Q: What does r2SCAN with HSE06 band edges give for the hydrogen interstitial (Hᵢ) in Ca₂SrO₃ in P3̄m1, trigonal?
A: The transition level above valence band (+1/-1) is 3.45 eV and the transition level below conduction band (+1/-1) is 1.56 eV.

Q: What does DFT-r2SCAN give for Mo₂Ta₂C₃ in C2/m, monoclinic?
A: The formation energy is -0.4 eV/atom.

Q: What does r2SCAN + spin-orbit coupling give for electrons in BaAsS₂ in P2₁/c, monoclinic?
A: The Seebeck coefficient at 600 K (doping 1e+18 per cm³) is -619 μV/K, the Seebeck coefficient at 600 K (doping 1e+19 per cm³) is -421 μV/K, the Seebeck coefficient at 600 K (doping 1e+20 per cm³) is -226 μV/K and the Seebeck coefficient at 600 K (doping 1e+21 per cm³) is -65 μV/K.

Task: estimate the DFT-r2SCAN result for CaPt2Si2 in I4/mmm.
Answer: electrons per atom (filled shells, Pt 5d) 9.0, band centre from the Fermi level (filled shells, Pt 5d) -4.40 eV, electrons per atom (filled shells, Si 3p) 2.9 and band centre from the Fermi level (filled shells, Si 3p) -4.28 eV